Computed values

Calculations on TaScCN (space group P4/nmm, tetragonal) with a learned potential, harmonic, on a structure that the potential relaxed and DFT didn't yield a ratio of the lowest phonon gap's upper edge to its lower (1 if there is no gap) by a learned potential of 1.06, a zero-point energy by a learned potential of 73.4 meV per atom and a vibrational entropy at 298 K by a learned potential of 67.2 J/(mol K). With r²SCAN, we obtain for CuS2 (space group Pnnm) an energy above hull of 7 meV/atom, a cohesive energy of 3.46 eV/atom, a states at Fermi level of 0.42 per eV per atom, an unenhanced Sommerfeld coefficient of 2.97 mJ/(mol K²) and a density of 4.32 g/cm³. In experiments on CuS2 (pyrite type, Pa-3), the density is 4.24 g/cm³. With PBEsol+DMFT, we obtain for PtMo3Hf2 (space group R-3m, rhombohedral) an electronic heat capacity coefficient γ of 14.718 mJ/(mol K²). With r²SCAN, harmonic, at constant volume, we obtain for Mg2SiO4 (space group P1, triclinic) a harmonic heat capacity at 298 K by r2SCAN of 117.6 J/(mol K). In the lab, Mg2SiO4 (forsterite, Pnma) shows a heat capacity of 118 J/(mol K) (presumably 298 K). Calculations on V2AgS4 (space group Imm2) with PBEsol+DMFT yield an electronic heat capacity coefficient γ of 18.949 mJ/(mol K²). Calculations on In3Hg2AuLi3 (space group P-62m, hexagonal) with r²SCAN yield an energy above hull of 0.0 meV/atom, a cohesive energy of 2.17 eV/atom, a states at Fermi level of 0.37 per eV per atom, an unenhanced Sommerfeld coefficient of 7.92 mJ/(mol K²), a density of 8.77 g/cm³ and a formation energy with spin-orbit coupling of -0.392 eV/atom. With ab initio molecular dynamics (r²SCAN, at a learned potential's melting point), we obtain for SnPd3Sc (space group Cmcm, orthorhombic) a heat of fusion by ab initio dynamics of 87.0 kJ/mol, a change of volume on melting of 6.3 %, a volume of the crystal at the calculated melting point, by ab initio dynamics of 17.99 Å³ per atom, a density of the melt at the calculated melting point, by ab initio dynamics of 8.39 g/cm³, a mean diffusion coefficient of the melt's atoms at the calculated melting point, by ab initio dynamics of 1.1 10⁻⁵ cm²/s and a density of states at the Fermi level of the melt at the calculated melting point, by ab initio dynamics of 0.46 per eV and atom. With r²SCAN, harmonic, we obtain for VB3 (space group C2/m, monoclinic) a vibrational entropy at 298 K by r2SCAN of 34.4 J/(mol K), a highest phonon at Γ without the LO shift by r2SCAN of 903 cm⁻¹, a most imaginary phonon (negative, or 0 if there is none) by r2SCAN of 0 cm⁻¹, a lowest optical phonon at Γ (negative if imaginary) by r2SCAN of 331 cm⁻¹, a mean phonon frequency by r2SCAN of 563 cm⁻¹ and a zero-point energy by r2SCAN of 104.8 meV per atom. Calculations on PtPd2Ca8 (space group Cm, monoclinic) with r²SCAN yield an energy above hull of 76 meV/atom, a cohesive energy of 3.24 eV/atom, a states at Fermi level of 0.46 per eV per atom, an unenhanced Sommerfeld coefficient of 12.0 mJ/(mol K²), a density of 3.57 g/cm³ and a formation energy with spin-orbit coupling of -0.456 eV/atom. Calculations on Mg14CrGa (space group P-6m2) with r²SCAN yield an energy above hull of 50 meV/atom, a cohesive energy of 1.87 eV/atom, a states at Fermi level of 0.37 per eV per atom, an unenhanced Sommerfeld coefficient of 14.1 mJ/(mol K²) and a density of 2.24 g/cm³. With r²SCAN+rVV10, we obtain for SrIr (space group R-3m) an energy above hull of 42 meV/atom, a cohesive energy of 5.03 eV/atom, a states at Fermi level of 0.73 per eV per atom, an unenhanced Sommerfeld coefficient of 3.44 mJ/(mol K²), a density of 7.07 g/cm³ and a formation energy with spin-orbit coupling of -0.256 eV/atom. With r²SCAN, harmonic, we obtain for Zr3AlC2 MAX phase (space group P63/mmc) a ratio of the lowest phonon gap's upper edge to its lower (1 if there is no gap) by r2SCAN of 1.06, a zero-point energy by r2SCAN of 58.3 meV per atom and a vibrational entropy at 298 K by r2SCAN of 130.8 J/(mol K). Calculations on Ni2RuAlC (space group P4/mmm, tetragonal) with PBEsol+DMFT yield an electronic heat capacity coefficient γ of 6.595 mJ/(mol K²). With PBEsol+DMFT, we obtain for InVSe2 (space group P-6m2) an electronic heat capacity coefficient γ of 5.884 mJ/(mol K²). Calculations on CaMgAuIn (space group Cmc21) with r²SCAN yield an energy above hull of 4 meV/atom, a cohesive energy of 3.04 eV/atom, a states at Fermi level of 0.41 per eV per atom, an unenhanced Sommerfeld coefficient of 3.84 mJ/(mol K²), a density of 6.67 g/cm³ and a formation energy with spin-orbit coupling of -0.653 eV/atom. With r²SCAN, we obtain for FrAgTl (space group P21/m) an energy above hull of 66 meV/atom, a states at Fermi level of 0.40 per eV per atom, an unenhanced Sommerfeld coefficient of 2.79 mJ/(mol K²), a density of 7.38 g/cm³ and a formation energy with spin-orbit coupling of -0.062 eV/atom.